antipolar orthorhombic ZrO2 by r2SCAN meta-GGA -> total spin moment 0.00 μB per formula unit
AgMnF4 (space group P21/c) by r2SCAN+U (remark: the magnetic order is undecided) -> net moment per formula unit 4.00 μB
LiFeSn2O6 (space group C2/c) by r2SCAN meta-GGA (remark: not the ground state) -> net moment per formula unit 5.0 μB
Zr3Ti2NbO (space group Fd-3m) by r2SCAN meta-GGA -> total magnetic moment 0.36 μB per formula unit
Li4LaPd2 (space group P42/mnm) by r2SCAN meta-GGA -> net moment per formula unit 0.00 μB
LaDyCu2Si2 (space group P-3m1) by r2SCAN meta-GGA (remark: another spin order may be lower) -> M_tot per f.u. 4.72 Bohr magnetons
KLiSeO4 (space group Cc) by r2SCAN meta-GGA -> magnetic moment 0.00 μB per formula unit
KFeSe2 (space group C2/c) by r2SCAN+rVV10 -> total magnetic moment per formula unit 0.00 μB
Rb2Lu3SbS4 (space group R-3m) by r2SCAN meta-GGA -> total spin moment 0.00 μB per formula unit
Tl2VI5Br (space group I4mm) by r2SCAN meta-GGA (remark: another spin order may be lower) -> magnetic moment 1.00 μB per formula unit
Mo6Co (space group I4/mmm) by DFT (PBEsol) (remark: another spin order may be lower) -> magnetic moment 1.59 μB per formula unit
Y2Cu2In (space group P4/mbm) by r2SCAN meta-GGA -> magnetic moment per formula unit 0.00 μB
Li2SrSiS4 (space group I-42m) by r2SCAN+rVV10 -> total magnetic moment 0.00 μB/formula unit
Nb2AuC (space group P-3m1) by r2SCAN meta-GGA -> magnetic moment 0.00 μB per formula unit
PmBiO3 (space group C2) by r2SCAN meta-GGA (remark: 4f moments left out) -> total spin moment 0.00 μB/formula unit
YAuSi (space group P63mc) by DFT (PBE) -> net magnetic moment 0.00 μB per formula unit